Computed values

ZnO, (101̄0) surface plane, t_film = 8.5 Å / Tersoff (force field) / surface energy per unit area 0.59 J m⁻²
BaNb₂WSe₆ (space group P6̄2m, #189) / r2SCAN+rVV10 / density 6.38 g/cm3 / energy above the convex hull of competing phases -3 meV per atom / cohesive energy of the solid 5.23 eV/atom
LuCu₂Ge₂ (space group I4/mmm, #139) / phonons alone in PBEsol, at 300 K / electron MFP at 300 K 15.9 nm
Nb₃N₄ (space group Pm3̄m, #221) / r2SCAN / cell volume per atom 11.3 Å³ per atom